With r²SCAN+rVV10, we obtain for BaSi3 (P21/m) a total magnetic moment of 0.00 μB per formula unit.
With r2SCAN, we obtain for LiVS2 (C2/m) a total magnetic moment of 0.00 μB per formula unit.
Calculations on MgCO$_{3}$·5H$_{2}$O (P1) with r²SCAN+rVV10 yield a total magnetic moment of 0.00 μB per formula unit.
With r²SCAN+rVV10, we obtain for AgPd$_{3}$Fe (Cmcm) (remark: another spin order may be lower) a total magnetic moment of 4.14 μB per formula unit.
Calculations on CrSc$_{3}$N (Pm$\bar{3}$m) with MS2 (remark: not the ground state) yield a total magnetic moment of 5.43 μB per formula unit.
With HSE06, we obtain for SrMgAsF (P4/nmm) a total magnetic moment of 0.00 μB per formula unit.
With HSE06+D3, we obtain for SbAsO$_{4}$ (P2$_{1}$/m) a total magnetic moment of 0.00 μB per formula unit.
With r2SCAN, we obtain for B-type Sc2O3 (C2/m) a total magnetic moment of 0.00 μB per formula unit.
Calculations on CrCoNiPt (Pmmm) with LDA (VWN) (remark: doubtful; another spin order may be lower) yield a total magnetic moment of 1.2 μB per formula unit.
Calculations on Ti$_{2}$MnCl$_{6}$ (P$\bar{3}$1m) with r²SCAN+U+rVV10 (remark: the magnetic order is undecided) yield a total magnetic moment of 0.00 μB per formula unit.
Calculations on NaCa7Ta32O88 (P312) with r2SCAN yield a total magnetic moment of 0.00 μB per formula unit.
Calculations on Mo$_{3}$CuCsO$_{10}$ (P2$_{1}$/m) with HSE06 yield a total magnetic moment of 0.00 μB per formula unit.
Calculations on Co$_{8}$Fe$_{4}$Y (I4/mmm) with r2SCAN yield a total magnetic moment of 24.59 μB per formula unit.
Calculations on Mn2CoMoO6 (R3) with PBEsol (remark: other calculations of this phase find no net moment) yield a total magnetic moment of 5.00 μB per formula unit.
Calculations on MnIr2Al3 (P4/mmm) with HSE06 (remark: doubtful: it relaxed to a cell whose proportions differ from the given one's by over 8%; other calculations of this phase find no net moment) yield a total magnetic moment of 3.27 μB per formula unit.
Calculations on Co$_{3}$Mn$_{2}$Si (Cmmm) with r2SCAN yield a total magnetic moment of 9.12 μB per formula unit.